{"compound": "GaInZn2Sr(010)", "space_group": "Imm2", "system": "t_film = 8.7 Å", "method": "r2SCAN+D4", "workfunction [eV]": 3.7}
{"compound": "Sn2NiCa2(20-1)", "space_group": "C2/m", "system": "Ca-terminated, with Ca and Sn beneath", "method": "r2SCAN meta-GGA", "workfunction [eV]": 2.8}